Calculated properties

crystal & space group & functional & result & observed \\
\hline
C12H30N2O14 & P-1 & r2SCAN+rVV10 shifted to the HSE06 gap & refractive index at 589 nm for light polarized at 36° to a 1.50; n(589 nm) at 18° from c 1.59; RI at 589 nm (vibration direction 44° from b) 1.63 & - \\
Ba2CaCu2ZnO6 & P4/mmm & r2SCAN shifted to the HSE06 gap & refractive index for 589 nm light polarised normal to the c axis 2.91; refractive index along the c axis at 589 nm 2.08 & - \\
K$_{3}$NaSi$_{4}$ & P2$_{1}$/c & r2SCAN shifted to the HSE06 gap & RI at 589 nm (along b) 3.29; refractive index at 589 nm for light polarized at 11° to a 3.29; n(589 nm) at 35° from c 3.50 & - \\
SrAg(HF2)F4 & P-1 & r2SCAN shifted to the HSE06 gap & n(589 nm) at 34° from c 1.43; RI at 589 nm (vibration direction 44° from b) 1.73; RI at 589 nm (vibration direction 50° from b) 1.78 & - \\
(H$_{5}$O$_{2}$)$_{2}$(SeO$_{4}$) & P$\bar{4}$2$_{1}$c & r2SCAN+rVV10 shifted to the HSE06 gap & refractive index for 589 nm light polarised normal to the c axis 1.54; refractive index along the c axis at 589 nm 1.49 & - \\
C$_{13}$H$_{12}$F$_{3}$IN$_{2}$ & P$\bar{1}$ & r2SCAN+rVV10 shifted to the HSE06 gap & RI at 589 nm (vibration direction 29° from b) 1.63; n(589 nm) at 52° from c 1.78; refractive index at 589 nm for light polarized at 31° to a 2.07 & - \\
C12H14N4NiO6 & P-1 & r2SCAN+rVV10 shifted to the HSE06 gap & refractive index at 589 nm for light polarized at 51° to a 1.49; n(589 nm) at 19° from c 1.85; refractive index at 589 nm for light polarized at 41° to a 1.91 & - \\
Ce$_{3}$GeO$_{8}$ & I$\bar{4}$2m & r2SCAN shifted to the HSE06 gap & refractive index for 589 nm light polarised normal to the c axis 2.43; refractive index along the c axis at 589 nm 2.45 & - \\
YScV$_{2}$O$_{8}$ & I$\bar{4}$m2 & r2SCAN shifted to the HSE06 gap & refractive index for 589 nm light polarised normal to the c axis 2.08; refractive index along the c axis at 589 nm 2.28 & - \\
beta-strontium carbodiimide & R$\bar{3}$m & r2SCAN shifted to the HSE06 gap & refractive index for 589 nm light polarised normal to the c axis 1.61; refractive index along the c axis at 589 nm 2.14 & - \\
CaV$_{3}$O$_{8}$ & C2/m & r2SCAN+U shifted to the HSE06 gap & n(589 nm) at 5° from c 2.13; RI at 589 nm (along b) 2.16; index of refraction at 589 nm approximately perpendicular to the bc-plane 2.22 & - \\
Sr$_{2}$NpO$_{5}$(OH) & P1 & r2SCAN shifted to the HSE06 gap + spin-orbit coupling & refractive index at 589 nm for light polarized at 32° to a 1.94; RI at 589 nm (vibration direction 51° from b) 2.06; n(589 nm) at 37° from c 2.07 & - \\
KVO$_{3}$ (potassium vanadium trioxide) & Pbcm & r2SCAN shifted to the HSE06 gap & refractive index n$_{a}$ at 589 nm 1.96; RI at 589 nm (along b) 1.97; refractive index along the c axis at 589 nm 1.81 & refractive index 1.842 (at 589 nm, middle principal value) \\
CsH$_{2}$PO$_{3}$ (cesium dihydrogen phosphite) & P2$_{1}$/c & r2SCAN shifted to the HSE06 gap & RI at 589 nm (along b) 1.53; refractive index at 589 nm for light polarized at 15° to a 1.55; n(589 nm) at 30° from c 1.57 & - \\
CuInF$_{6}$ & R$\bar{3}$ & r2SCAN shifted to the HSE06 gap & refractive index for 589 nm light polarised normal to the c axis 1.69; refractive index along the c axis at 589 nm 1.71 & - \\
NiO$_{2}$ (nickel(IV) oxide) & R$\bar{3}$m & r2SCAN+U+rVV10 shifted to the HSE06 gap & refractive index for 589 nm light polarised normal to the c axis 3.41; refractive index along the c axis at 589 nm 2.55 & - \\
CaC$_{8}$O$_{4}$F$_{4}$·4H$_{2}$O & P2$_{1}$/m & r2SCAN+rVV10 shifted to the HSE06 gap & index of refraction at 589 nm approximately perpendicular to the bc-plane 1.54; n(589 nm) at 4° from c 1.78; RI at 589 nm (along b) 1.81 & - \\
PuOF (plutonium(III) oxyfluoride) & P4/nmm & r2SCAN shifted to the HSE06 gap & refractive index for 589 nm light polarised normal to the c axis 2.01; refractive index along the c axis at 589 nm 1.93 & - \\
Pb$_{2}$DyUS$_{6}$ & R3 & r2SCAN+rVV10 shifted to the HSE06 gap & refractive index for 589 nm light polarised normal to the c axis 3.02; refractive index along the c axis at 589 nm 2.88 & - \\
Ba$_{3}$GeSe$_{4}$ & Pm & r2SCAN+rVV10 shifted to the HSE06 gap & refractive index at 589 nm for light polarized at 19° to a 2.49; n(589 nm) at 25° from c 2.73; RI at 589 nm (along b) 3.57 & - \\
RbPbPmCl$_{6}$ & P$\bar{3}$1c & r2SCAN+rVV10 shifted to the HSE06 gap & refractive index for 589 nm light polarised normal to the c axis 1.80; refractive index along the c axis at 589 nm 1.75 & - \\
RbSrHoBr$_{6}$ & P$\bar{3}$1c & r2SCAN+rVV10 shifted to the HSE06 gap & refractive index for 589 nm light polarised normal to the c axis 1.74; refractive index along the c axis at 589 nm 1.73 & - \\
Mg₂CoWO₆ & P2₁/c, no. 14 & r2SCAN+U shifted to the HSE06 gap & n(589 nm) at 15° from c 2.21; refractive index at 589 nm for light polarized at 19° to a 2.30; RI at 589 nm (along b) 2.30 & - \\
SrCa$_{2}$Sn$_{3}$Te$_{6}$ & C2/m & r2SCAN+rVV10 shifted to the HSE06 gap & n(589 nm) at 35° from c 3.89; refractive index at 589 nm for light polarized at 49° to a 4.35; RI at 589 nm (along b) 4.35 & - \\
La3NbO7 & Cmcm & r2SCAN shifted to the HSE06 gap & refractive index n$_{a}$ at 589 nm 2.17; RI at 589 nm (along b) 2.15; refractive index along the c axis at 589 nm 2.14 & - \\
TiGe$_{2}$O$_{6}$ & C2/c & r2SCAN shifted to the HSE06 gap & refractive index along the c axis at 589 nm 1.85; RI at 589 nm (along b) 1.89; refractive index at 589 nm normal to the bc plane 1.96 & - \\
CsPrHgSe$_{3}$ & Cmcm & r2SCAN+rVV10 shifted to the HSE06 gap & refractive index n$_{a}$ at 589 nm 2.71; RI at 589 nm (along b) 2.54; refractive index along the c axis at 589 nm 2.78 & - \\
Na$_{2}$CaHgF$_{8}$ & P2/m & r2SCAN shifted to the HSE06 gap & RI at 589 nm (along b) 1.03; refractive index at 589 nm for light polarized at 40° to a 0.92; n(589 nm) at 45° from c 2.22 & - \\
CrSn$_{2}$F$_{6}$ & P$\bar{1}$ & r2SCAN+U+rVV10 shifted to the HSE06 gap & refractive index at 589 nm for light polarized at 30° to a 1.77; n(589 nm) at 59° from c 1.83; n(589 nm) at 31° from c 1.93 & - \\
KAgSeF6 & P312 & r2SCAN shifted to the HSE06 gap & refractive index for 589 nm light polarised normal to the c axis 1.63; refractive index along the c axis at 589 nm 1.58 & - \\
C$_{2}$H$_{7}$CeO$_{8}$S & P$\bar{1}$ & r2SCAN+rVV10 shifted to the HSE06 gap & n(589 nm) at 34° from c 1.54; refractive index at 589 nm for light polarized at 57° to a 1.60; RI at 589 nm (vibration direction 31° from b) 1.60 & - \\
ZnMnS$_{2}$ & P3m1 & r2SCAN shifted to the HSE06 gap & refractive index for 589 nm light polarised normal to the c axis 2.43; refractive index along the c axis at 589 nm 2.41 & - \\